{"formula": "brownmillerite-type Sr2In2O5", "case": "at 300 K", "xc": "r²SCAN", "frequency below which heat is carried (50%) [cm-1]": 46, "frequency below which heat is carried (90%) [cm-1]": 172}
{"formula": "CrNi6Au", "sg": "P4/mmm", "xc": "r2SCAN+SOC", "spin magnetisation [T]": 0.32}
{"formula": "chalcomenite (CuSeO3·2H2O)", "xc": "r²SCAN", "gap slope with pressure [meV/GPa]": 5.5, "calculated gap slope with log volume [eV]": -0.26, "calculated least direct gap slope with log volume [eV]": -0.26, "log moment slope with log volume": -0.01, "hydrostatic bulk modulus [GPa]": 47.0}
{"formula": "Cu2ZnSiS2Se2", "sg": "Fmm2", "case": "at 4 GPa", "xc": "HSE", "longest distance from Zn to its first shell of neighbours [Å]": 2.427, "change in volume [%]": -4.701}
{"formula": "boron monoselenide", "sg": "R-3m", "xc": "r2SCAN+rVV10", "formation energy [eV per atom]": -0.22}
{"formula": "C7H5IO2", "sg": "P21", "xc": "PET-OMat-S+D3(BJ) (machine-learned potential)", "lowest optical phonon at the zone centre (negative if imaginary) [cm⁻¹]": 29.11}
{"formula": "InSb2S4Cl", "sg": "C2/m", "xc": "GGA-PBEsol", "formation energy [eV per atom]": -0.52}
{"formula": "MnCo4Al2Ga", "sg": "Pmmm", "xc": "r2SCAN+rVV10", "remark": "doubtful: it includes the strain energy of another functional's geometry", "formation energy [eV per atom]": -0.39}
{"formula": "PaHfW", "sg": "P3m1", "xc": "r²SCAN", "shear modulus [GPa]": 51.5, "Young's modulus [GPa]": 138}
{"formula": "GeSb2Te4", "sg": "R-3m", "xc": "GGA-PBEsol", "density of states within about 0.2 eV of the Fermi level [states/eV per atom]": 0.329}
{"formula": "CsGaS2-mC16", "case": "at 300 K", "xc": "r2SCAN+rVV10", "lattice thermal conductivity [W/(m K)]": 1.7, "isotopically pure lattice thermal conductivity [W/(m K)]": 1.8, "lattice thermal conductivity in 100 nm grains [W/(m K)]": 1.5, "lattice thermal diffusivity [mm²/s]": 1.4, "isochoric heat capacity [MJ/(m³ K)]": 1.27, "heat capacity weighted anharmonic linewidth percent of frequency": 3.5}
{"formula": "Y3Mg3Rh2Pt", "sg": "P-62m", "xc": "r²SCAN", "wavelength (dip in reflectance) [nm]": 570, "reflectance (dip in reflectance) [%]": 55}